Q: What does r²SCAN+rVV10 give for the NaCl(100)/Sr$_{2}$NI(10$\bar{1}$1) interface?
A: The work of separation is 0.196 J/m², the shortest distance across is 2.98 Å and the interface dipole is -1.00 eV.

Q: What does r²SCAN+rVV10 give for the Ca$_{2}$Sn(001)/BiGaO$_{3}$(001) interface, lattice match 2?
A: The work of separation is 1.43 J/m², the shortest distance across is 2.19 Å and the interface dipole is -1.40 eV.

Q: What does r²SCAN+rVV10 give for the ScAl$_{3}$(100)/TbTe(100) interface?
A: The work of separation is 1.23 J/m², the shortest distance across is 2.92 Å and the contact potential is 1.10 eV.

Task: estimate the r²SCAN+rVV10 result for the Ca$_{3}$PN(110)/AlAs(110) interface.
Answer: work of separation 0.93 J/m², shortest distance across 1.80 Å and interface dipole -2.27 eV

Task: estimate the r²SCAN+rVV10 result for the Ag$_{3}$Sn(100)/NbB$_{2}$(0001) interface.
Answer: work of separation 3.62 J/m², shortest distance across 2.94 Å and contact potential -0.14 eV

Task: estimate the r²SCAN+rVV10 result for P21/m HfS3(001) on P-3m1 ThCu2P2(0001).
Answer: work of separation 0.61 J/m², shortest distance across 2.37 Å and interface dipole 0.73 eV

Q: What does r²SCAN+rVV10 give for Au(001) on NbO(110) (niobium monoxide structure)?
A: The work of separation is 2.74 J/m², the work of adhesion (at most twice the metal's surface energy) is 2.74 J/m², the contact angle is 15 degrees and the spacing is 1.98 Å.

Task: estimate the r²SCAN+rVV10 result for the KPrS$_{2}$(10$\bar{1}$1)/Cu$_{2}$SiSe$_{3}$(010) interface.
Answer: work of separation 0.40 J/m², shortest distance across 2.14 Å and interface dipole -1.36 eV

Task: estimate the r²SCAN+rVV10 result for the Li(100)/SrPd$_{5}$(10$\bar{1}$0) interface.
Answer: work of separation 2.92 J/m², shortest distance across 2.32 Å and contact potential -2.24 eV

Q: What does r²SCAN+rVV10 give for the Co$_{2}$MnSi(111)/LaNbO$_{4}$(22$\bar{1}$) interface (remark: this method failed a lab check: work of separation)?
A: The work of separation is 1.85 J/m².

Task: estimate the r²SCAN+rVV10 result for the WC(10$\bar{1}$0)/PtGe(001) interface, lattice match 2.
Answer: work of separation 2.69 J/m², shortest distance across 1.92 Å and contact potential 0.777 eV

Task: estimate the r²SCAN+rVV10 result for the InN(10$\bar{1}$0)/ThO$_{2}$(111) interface.
Answer: work of separation 1.18 J/m², shortest distance across 2.21 Å and interface dipole 0.81 eV

Q: What does r²SCAN+rVV10 give for the YP(100)/MgO(100) interface (remark: this method failed a lab check: work of separation)?
A: The work of separation is 0.516 J/m².

Task: estimate the r²SCAN+rVV10 result for I4/mmm Nd2O2Te(101) on Ia-3 Gd2O3(110).
Answer: work of separation 1.55 J/m², shortest distance across 2.22 Å and interface dipole -0.244 eV

Q: What does r²SCAN+rVV10 give for R-3m KYS2(10-14) on P4mm BaTiO3(210), fit 4?
A: The work of separation is 0.882 J/m², the shortest distance across is 2.27 Å and the interface dipole is 0.542 eV.

Task: estimate the r²SCAN+rVV10 result for the SiC$_{2}$N$_{4}$(100)/HgCdO$_{2}$(100) interface.
Answer: work of separation 1.46 J/m², shortest distance across 1.66 Å and interface dipole 1.89 eV